{"compound": "C₂₂H₂₂MnN₈O₆S₂", "space_group": "P1̄", "method": "r2SCAN+rVV10", "net magnetization [μB per atom]": 0.08}
{"compound": "hilgardite-type Ca₂B₅O₉Br", "method": "r2SCAN", "hole effective mass along the a axis [m₀]": 3.9, "hole eff. mass (b direction) [m₀]": 9.6, "hole mass parallel to the c-axis [m₀]": 15}
{"compound": "Ca2 H2 Te1", "space_group": "I4/mmm", "method": "r2SCAN shifted to the HSE06 gap", "refractive index at 589 nm (E ⊥ c)": 2.56, "refractive index at 589 nm for light polarized along c": 2.60}
{"compound": "Co3 Ni1 Ru3", "space_group": "I4mm", "method": "r2SCAN", "net magnetization [μB per atom]": 1.22}
{"compound": "Ni1 Sn3 Sr1", "space_group": "I4mm", "method": "r2SCAN", "ħω_p [eV]": 4.21, "RMS Fermi velocity [×10⁵ m/s]": 6.90, "λ × ρ_0 [×10⁻¹⁶ Ω m²]": 20.3, "minimum plasma frequency [eV]": 3.78, "maximum plasma energy ħω_p [eV]": 4.41, "resistivity × MFP along the best axis [×10⁻¹⁶ Ω m²]": 19.2}
{"compound": "Cu2 N1 Ta4", "space_group": "Fd3̄m", "method": "r2SCAN", "reflectivity at 450 nm [%]": 47, "reflectivity at 550 nm [%]": 51, "reflectivity at 633 nm [%]": 59, "reflectivity at 650 nm [%]": 59}
{"compound": "MnFe2Ni3", "space_group": "P2/m", "method": "r2SCAN", "remark": "doubtful: it relaxed to a cell whose proportions differ from the given one's by over 8%", "density of states within about 0.2 eV of the Fermi energy [states/eV per atom]": 0.545, "spin polarization P close to the Fermi level [%]": -51.67, "largest atomic spin magnetic moment [μB]": 3.643}
{"compound": "K4NaZn3F12", "space_group": "Im-3m", "method": "r2SCAN", "Zn atomic magnetic moment μ(Zn) [μB]": 0.13}